Simulation summary

- cubic double perovskite BaBiO3: r2SCAN meta-GGA field gradient Vzz (Ba) 0.00 ×10²¹ V/m², field gradient Vzz (O) 10.2 ×10²¹ V/m², field gradient's asymmetry (O) 0.00, quadrupole coupling size (O) 6.32 MHz, highest NQR line (O) 1.90 MHz
- tetragonal CdCs2I6Sr [I4/m], (100) surface plane: r²SCAN+rVV10 surface energy 0.2 J/m²